Computed values

With r2SCAN+rVV10, we obtain for triclinic Ba₂Te₃ (No. 2) a unit cell volume (5 atoms) of 208.4 Å³.
Calculations on orthorhombic Sn₃C₂Ge (No. 44) with HSE yield a unit cell volume (12 atoms) of 233.2 Å³.
With EAM (force field), we obtain for orthorhombic TiTa (No. 59) a unit cell volume (Z = 4) of 143.3 Å³.
Calculations on Ti5MoAl10 (P4mm) with r²SCAN yield a unit cell volume (16 atoms) of 249.9 Å³.
Calculations on KYS2 (R-3m) with RPBE yield a unit cell volume (hexagonal axes, 12 atoms) of 327.7 Å³.
Calculations on K2Na2SiSe4 (P-4) with r2SCAN+rVV10 yield a unit cell volume (Z = 2) of 510.7 Å³.
With r2SCAN+U+rVV10, we obtain for CuSO4 (Pban) a unit cell volume (12 atoms) of 137.3 Å³.
With r2SCAN+U, we obtain for Ac3Al2VO9 (P-3m1) a unit cell volume (15 atoms) of 178.0 Å³.